Calculated properties

Ca5Ge3 (I4/mcm), wavelength: 190, thickness: 10 by DFT (r2SCAN) -> reflectance at 190 nm 39 %, plasmonic quality −ε1/ε2 at 190 nm 0.43, lightness L* 76, redness a* -8, yellowness b* -3, chroma C* 9